Crystal & Symmetry & System & Theory & Result & expt. \\
\hline
GeSi$_2$O$_6$ & P2$_1$/c, monoclinic & - & r²SCAN & magnetic moment 0.00 μB per atom & - \\
YScN2 & P4/mmm & - & PBEsol & lattice parameter a 3.315 Å; lattice parameter c 4.674 Å; D$_{calc}$ 5.232 g cm⁻³; ⟨d$_{NN}$⟩ 2.337 Å & - \\
GaAs doped to 10^20.7 atoms/cm³ with beryllium and to 10^18.2 atoms/cm³ with tellurium (grown at 900 °C, anion share 0.77) & - & - & HSE (33% exact exchange) defect energies in mass action & common logarithm of the number of holes per cubic centimeter 20.46; decimal logarithm of the solubility in atoms per cubic centimetre 19.77; supersaturation (μ − μ$_{sat}$) 0.411 eV & - \\
yttrium chloride (YCl$_3$) & P6$_3$/m, hexagonal & - & r²SCAN+D4 & D$_{calc}$ 3.41 g cm⁻³ & YCl3 (C2/m): density = 2.67 g/cm³ \\
CuAu-I-type IrMn & - & double counting: fixed, kelvin: 600 & PBEsol+DMFT at 600 K with a fixed double counting & spectral weight on magnetic ions normalised to the total at the poorer edge of the DMFT energy gap, assigned 0 if there is no gap or a broad band sets it 0.0 % & - \\
vacancy-ordered double perovskite PtRb$_2$Cl$_6$ & - & - & PBEsol & bulk modulus K 14 GPa & - \\
CaP$_2$N$_4$ & I$\bar{4}$, tetragonal & - & evGW0 & calculated bandgap 7.11 eV & - \\
radium barium cobalt oxide (Ra$_3$BaCo$_4$O$_{12}$) & P$\bar{6}$m2, hexagonal & - & r²SCAN+U & D$_{calc}$ 7.46 g cm⁻³; energy relative to competing phases 2 meV per atom & - \\